DFT results

Within DFT-r2SCAN, the (001) surface of Y2Sc4Al3C3 in C2/c (ending in Y over 2 Sc) is found to have an electron work function of 4.0 eV.

Fm-3m Pt(100) on P21/c NdCuS2(011) was studied in r²SCAN+rVV10 with HSE06 band edges (remark: this method failed a lab check: a barrier's change between two metals on one substrate; 4f levels left out), where its n-type barrier height equals 1.14 eV and its p-type barrier height equals 0.93 eV.

O4 Rb2 W1 in C2/m was studied in DFT-r2SCAN, where its Rb-projected ⟨ω$_{ph}$⟩ equals 82 cm^-1, its W-projected ⟨ω$_{ph}$⟩ equals 187 cm^-1 and its O-projected ⟨ω$_{ph}$⟩ equals 422 cm^-1.

ScHf2Si2 in P4/mbm was studied in DFT-r2SCAN, where its resistivity–mean free path product along the worst axis equals 21.3 ×10⁻¹⁶ Ω m² and its degree of spin polarization of the current equals 19 %.

Within DFT-r2SCAN, Sr2Bi2O2Se3 in C2/m (at 300 K) is found to have a frequency at 50% cumulative lattice thermal conductivity of 42 cm^-1 and a frequency at 90% cumulative lattice thermal conductivity of 318 cm^-1.

FeB2O4 in I-4 was studied in HSE06, on the structure from r²SCAN+U, where its ε$_{∞}$ equals 3.34.

Within r²SCAN+rVV10, SnMoN in P-1 is found to have a magnetic moment of 0.0 μ_B/atom.

Sc2Ti2C3 in C2/m was studied in DFT-r2SCAN, where its electron count per formula unit in the interstitial region equals 0.33.

Within DFT-r2SCAN, Nb1 V4 W1 in F$\bar{4}$3m is found to have an unscreened Drude plasma energy of 3.41 eV, a lowest plasmon energy of 21.23 eV, a solar absorptance of an opaque sample of 39 %, a visible transmittance T$_{vis}$ at a film thickness of 10 nm of 10 % and a mean interband ε″ (800–2500 nm) of 41.

MgZrPd2 in P4/mmm was studied in PET-OMAD-S (machine-learned potential) (remark: without LO-TO splitting), where its highest optical phonon frequency at Γ equals 267 cm^-1.

As1 Mg2 P3 Sn2 in C2 was studied in r²SCAN and r²SCAN+rVV10, where its n (E ∥ c) equals 2.870, its refractive index n$_{b}$ (E ∥ b) equals 2.874 and its RI for light linearly polarised in the direction θ = 64° (from z), φ = 0° (from x) equals 2.976.

Within DFT-r2SCAN, the V$_\text{Hf}$–W$_\text{Hf}$ center in m-HfO$_{2}$ (remark: W_Hf–v_Hf(-4) may not be converged; W_Hf–v_Hf can rearrange into a lower defect) is found to have a (-3/-4) defect level above the top of the valence band of 3.89 eV.